Simulation summary

Boltzmann equation in r²SCAN+rVV10 gives InGeTe3 [R-3] (temperature: 300) a smallest principal value of the lattice thermal conductivity tensor at 300 K from r²SCAN with van der Waals interactions of 0.71 W m-1 K-1, a lattice thermal conductivity anisotropy ratio κ_max/κ_min at 300 K (BTE, r2SCAN) of 3.21, a mean relative phonon linewidth at 300 K (dispersion-corrected r2SCAN) of 2.6 % and a wave-like tunneling fraction of the lattice thermal conductivity at 300 K from the Boltzmann transport equation with r2SCAN of 5.75 %.